First-principles data

TaMoSe2S2 (space group P2/c) by r2SCAN → unit cell volume (Z = 4) 506.6 Å³
ytterbium diiodide (space group Pnma, no. 62) by r2SCAN+rVV10 → volume of the unit cell (12 atoms) 417.5 Å³, volume per atom 34.79 Å³